pyrochlore Lu2Ti2O7 [Fd-3m], Lu 4d core level, reference: lutetium, in space group 194 | r2SCAN | chemical shift of the core level -0.95 eV | core-level shift in the initial-state approximation -2.88 eV | final-state part of the XPS binding energy shift 1.93 eV
pyrochlore Lu2Sn2O7, Lu 4d XPS peak, reference: lutetium, in space group 194 | r2SCAN | chemical shift of the core level -0.82 eV | core-level shift in the initial-state approximation -2.99 eV | final-state part of the XPS binding energy shift 2.17 eV